First-principles data

monoclinic Sc₆As₃PS₂ [C2/m, #12] | HSE12 | average DOS within approximately ±0.4 eV of the Fermi level: 0.230 states/eV per atom
trigonal GeSi₅C₅Sn [P3m1, #156] | optB88-vdW | average DOS within approximately ±0.4 eV of the Fermi level: 0.110 states/eV per atom
trigonal Cd₆STe₅ [P3̄m1, #164] | MN15-L (remark: doubtful) | average DOS within approximately ±0.4 eV of the Fermi level: 0.298 states/eV per atom
hexagonal Zr₅Sb₃Se [P6₃/mcm, #193] | MS-PBEl | average DOS within approximately ±0.4 eV of the Fermi level: 0.575 states/eV per atom
monoclinic Mg₄Ag₂Au₄InHg [P2/m, #10] | DFT-PBEsol | average DOS within approximately ±0.4 eV of the Fermi level: 0.252 states/eV per atom
Co2AuCu3Sn6 [P312], Ni substituting for Co (next to 2 Cu and 6 Sn), 1 in 6 | DFT-PBEsol | average DOS within approximately ±0.4 eV of the Fermi level: 0.502 states/eV per atom
tetragonal PdPt₅Cu₂ [I4/mmm, #139] | r2SCAN+SOC | average DOS within approximately ±0.4 eV of the Fermi level: 1.125 states/eV per atom | alloy formation enthalpy from the P4/mmm parent compounds Pt₃Cu and Pd₃Cu: -15.24 meV/atom
Cu2SnTe3 [Imm2], Pb substituting for Cu, 1 in 10 | vdW-DF2 | average DOS within approximately ±0.4 eV of the Fermi level: 0.312 states/eV per atom